{"formula": "MgSO4", "sg": "I4_1/amd", "xc": "r2SCAN+U, scaled to measurement", "energy of Mn²⁺'s emission from r2SCAN+U [eV]": 2.57}
{"formula": "Ca2Ge3O8", "sg": "R-3m", "xc": "r2SCAN+U, scaled to measurement", "energy of Mn²⁺'s emission from r2SCAN+U [eV]": 1.95}